Calculated properties

When MnNi<sub>7</sub>Bi<sub>2</sub>As<sub>2</sub> [I4/mmm] is calculated with r²SCAN, the net magnetization is 0.35 Bohr magnetons per atom.
When BaIrO<sub>4</sub> [P-1] is calculated with r²SCAN, the net magnetization is 0.00 Bohr magnetons per atom.